DFT results

r2SCAN meta-GGA predicts that Ta4V2C3S3 [C2/c] has a resistivity × MFP, worst axis of 60.3 ×10⁻¹⁶ Ω m².
r2SCAN meta-GGA predicts that Ni$_2$Ti$_2$Sb [P4/mbm] has a resistivity × MFP, worst axis of 35.4 ×10⁻¹⁶ Ω m².
r2SCAN meta-GGA gives AuPt [R$\bar{3}$m] a resistivity × MFP, worst axis of 12.7 ×10⁻¹⁶ Ω m².
r2SCAN meta-GGA gives Pa3Be2Si4 [C2/m] a resistivity × MFP, worst axis of 19.1 ×10⁻¹⁶ Ω m².
r2SCAN meta-GGA gives CaAg2Au4Ge [R-3m] a resistivity × MFP, worst axis of 18.0 ×10⁻¹⁶ Ω m².
r2SCAN meta-GGA gives PtPd$_7$Mn$_4$ [P$\bar{1}$] a resistivity × MFP, worst axis of 18.0 ×10⁻¹⁶ Ω m².
r2SCAN meta-GGA gives Ti$_2$MgScN [P4/mmm] a resistivity × MFP, worst axis of 28.3 ×10⁻¹⁶ Ω m².
r2SCAN meta-GGA gives AlZn$_3$Ag$_4$Ca$_2$ [P$\bar{4}$m2] a resistivity × MFP, worst axis of 18.7 ×10⁻¹⁶ Ω m².
r²SCAN+U gives Cu$_3$GeO$_4$ [I$\bar{4}$2m] a resistivity × MFP, worst axis of 202 ×10⁻¹⁶ Ω m² and a spin polarization of the current of -100 %.
r2SCAN meta-GGA predicts that Sr2Cu4BiAs3 [P-4m2] has a resistivity × MFP, worst axis of 138 ×10⁻¹⁶ Ω m².
r2SCAN meta-GGA gives Ca2AuZn4Si3 [P-4m2] a resistivity × MFP, worst axis of 52.9 ×10⁻¹⁶ Ω m².
r2SCAN meta-GGA gives ReErB$_4$ [Pbam] a resistivity × MFP, worst axis of 42.0 ×10⁻¹⁶ Ω m².
r²SCAN+U gives PtCoBiO$_6$ [P$\bar{3}$1c] a resistivity × MFP, worst axis of 64.0 ×10⁻¹⁶ Ω m².
r2SCAN meta-GGA gives ScFe2In [Pmma] a resistivity × MFP, worst axis of 49.7 ×10⁻¹⁶ Ω m².
r2SCAN meta-GGA predicts that Sn$_6$AuNi [R$\bar{3}$] has a resistivity × MFP, worst axis of 15.3 ×10⁻¹⁶ Ω m².
r2SCAN meta-GGA predicts that Ga$_4$Pt$_5$Y$_2$ [Fmmm] has a resistivity × MFP, worst axis of 34.6 ×10⁻¹⁶ Ω m².
r2SCAN meta-GGA predicts that TiNi12 [I4/mmm] has a resistivity × MFP, worst axis of 11.0 ×10⁻¹⁶ Ω m² and a spin polarization of the current of 31 %.
r2SCAN meta-GGA predicts that V3Cu2 [I4/mmm] has a resistivity × MFP, worst axis of 23.7 ×10⁻¹⁶ Ω m².
r2SCAN meta-GGA gives MoPd4Au [Pmmm] a resistivity × MFP, worst axis of 18.4 ×10⁻¹⁶ Ω m².
r2SCAN meta-GGA predicts that Ga$_4$V$_2$Zr [I4/mmm] has a resistivity × MFP, worst axis of 117 ×10⁻¹⁶ Ω m².
r2SCAN meta-GGA gives Pt8Si2B [C2/m] a resistivity × MFP, worst axis of 12.1 ×10⁻¹⁶ Ω m².
r2SCAN meta-GGA predicts that γ-TiH [P42/mmc] has a resistivity × MFP, worst axis of 24.2 ×10⁻¹⁶ Ω m².
r2SCAN meta-GGA predicts that IrZr$_2$Si$_2$ [C2/m] has a resistivity × MFP, worst axis of 33.1 ×10⁻¹⁶ Ω m².
r2SCAN meta-GGA gives ScRhSn [P63/mmc] a resistivity × MFP, worst axis of 17.1 ×10⁻¹⁶ Ω m².